DFT results

Formula	Space group	Functional	Result
orthorhombic C4Hf2MoNb	#35	LDA	cell volume (Z = 2) 184.3 Å³; volume per atom 11.52 Å³
rhombohedral CaF6Mn	#148	OFR2	volume of the unit cell (hexagonal axes, 24 atoms) 318.4 Å³
orthorhombic Ag2HgPbS2Te2	#42	PBEsol	volume of the unit cell (Z = 4) 924.6 Å³
tetragonal Ca2LaNiSr	#123	SevenNet-l3i5 (machine-learned potential)	cell volume (Z = 1) 182.3 Å³; volume per atom 36.45 Å³
monoclinic C16H12K2O6	#14	r2SCAN+rVV10	cell volume (Z = 2) 754.6 Å³; volume per atom 10.48 Å³
monoclinic Ba2Cu2STe2	#12	r2SCAN	conventional cell volume (Z = 2) 388.8 Å³
orthorhombic Nb2Si6Zr	#21	WC	cell volume 270.7 Å³; number of formula units Z 2
CsHf3Sb5	P6/mmm	r2SCAN	unit-cell volume (Z = 1) 289.7 Å³; volume per atom 32.19 Å³
trigonal MgO6PdTe	#150	r2SCAN	unit-cell volume 295.6 Å³; number of atoms in the cell 27
InGa4Al2As7	R3m	PBEsol	unit-cell volume (hexagonal axes) 985.7 Å³; number of formula units Z 3
trigonal arsenious oxide (As2O3)	#164	revTPSS	unit cell volume 57.72 Å³; number of atoms in the cell 5
orthorhombic CuPZr2	#38	GAM	unit-cell volume (8 atoms) 134.2 Å³
tetragonal MoNi2Pt	#139	TM	cell volume V 102.2 Å³; number of atoms in the cell 8
orthorhombic Ni5RuTa2	#65	N12	volume of the conventional unit cell (16 atoms) 197.7 Å³
hexagonal B4YZr	#191	PBEsol	volume of the unit cell 65.30 Å³; number of formula units Z 1
orthorhombic Ni2Sc3Si3	#63	r2SCAN	conventional cell volume 499.2 Å³; number of formula units Z 4
hexagonal La2MoN2O2	#187	PBEsol	cell volume 103.6 Å³; number of formula units Z 1
rhombohedral C2TaTiV	#160	PET-OMat-S (machine-learned potential)	conventional cell volume (hexagonal axes, 15 atoms) 176.3 Å³
Bi2MoO6	Pca21	r2SCAN+rVV10	conventional cell volume 484.6 Å³; number of formula units Z 4; volume per atom 13.46 Å³
chalcopyrite GaAlAs2	I-42d	LDA	volume of the conventional unit cell (16 atoms) 357.8 Å³
osbornite (titanium(III) nitride)	-	optPBE-vdW	unit-cell volume (8 atoms) 77.36 Å³; volume per atom 9.669 Å³
orthorhombic barium magnesium tetrafluoride (BaMgF4)	#36	r2SCAN	cell volume 347.5 Å³; number of formula units Z 4; volume per atom 14.48 Å³
trigonal As2B7InP6	#156	PBEsol	unit cell volume 217.0 Å³; number of atoms in the cell 16; volume per atom 13.56 Å³
rhombohedral carborundum (SiC)	#166	LAK	unit cell volume (hexagonal axes, Z = 6) 132.7 Å³